| Formula | Space group | Case | Method | Result |
|---|---|---|---|---|
| CaPtGe2 (calcium platinum germanide) | No. 71 | n-type carriers | HSE06 + SOC | thermopower S with 1e+18 carriers/cm³ at 600 K -6 μV K⁻¹; thermopower S with 1e+19 carriers/cm³ at 600 K -6 μV K⁻¹; thermopower S with 1e+20 carriers/cm³ at 600 K -6 μV K⁻¹; thermopower S with 1e+21 carriers/cm³ at 600 K -2 μV K⁻¹ |
| alpha-boron suboxide | - | n-type carriers | r2SCAN + SOC | thermopower S with 1e+18 carriers/cm³ at 600 K -441 μV K⁻¹; thermopower S with 1e+19 carriers/cm³ at 600 K -248 μV K⁻¹; thermopower S with 1e+20 carriers/cm³ at 600 K -89 μV K⁻¹ |